Simulation summary

Calculations on Y5Ge3(0001) surface (P63/mcm, No. 193) with RPBE (remark: on (0001), next to Y) yield a dissociative adsorption barrier of gas-phase CH4 (RPBE) of 0.94 eV, a DFT-RPBE CH4 dissociation barrier relative to the adsorbed molecule of 1.03 eV, a DFT-RPBE transition state energy for dissociative chemisorption of CH4 of 0.94 eV and a RPBE energy of CH4 fragments coadsorbed on neighboring sites of -0.48 eV.